Computed values

- Mg2V2O7(010) [P-1] on C(100) [Fd-3m]: r2SCAN+rVV10 with HSE06 band edges valence offset (film less substrate) -2.74 eV, conduction offset (film less substrate) -3.82 eV
- EuFCl (P4/nmm, no. 129): PBEsol+SOC largest spin moment on one atom 6.639 μB, largest orbital moment on one atom, in size 0.054 μB
- sulvanite-type Cu3TaTe4, Te-site N (N(Te)): r2SCAN+rVV10 with HSE06 band edges transition level above valence band (0/-1) 0.19 eV, transition level below conduction band (0/-1) 1.52 eV
- Hg3STe2 (P3m1, no. 156): PET-OMAD-S (machine-learned potential) shear modulus (Hill average) 11.66 GPa, Young's modulus (Hill average) 32.13 GPa, elastic constant C11 58.78 GPa, elastic constant C12 38.41 GPa, elastic constant C13 31.64 GPa, elastic constant C33 74.89 GPa